Calculated properties

CsLi(N<sub>3</sub>)<sub>2</sub> [#122] by DFT (r2SCAN) => density 2.46 g/cm^3, E<sub>hull</sub> (compound itself excluded from the hull) 27 meV per atom, cohesion energy 4.05 eV per atom
Cr<sub>6</sub>PAs<sub>5</sub> [#155] by SevenNet-l3i5 (machine-learned potential) => lowest optical phonon frequency at Γ (imaginary shown as negative) 55.55 1/cm
K<sub>4</sub>Mn<sub>7</sub>As<sub>6</sub> [#115] by DFT (r2SCAN) => maximum local moment m<sub>max</sub> 4.28 μ_B, saturation magnetic polarisation J<sub>s</sub> 0.15 T, min(E<sub>non</sub>-FM) − E<sub>FM</sub> -383 meV per magnetic atom
LiC<sub>2</sub>O<sub>2</sub> [#12] by DFT (r2SCAN) (remark: without LO-TO splitting) => highest-frequency Γ mode without LO–TO splitting 1850 1/cm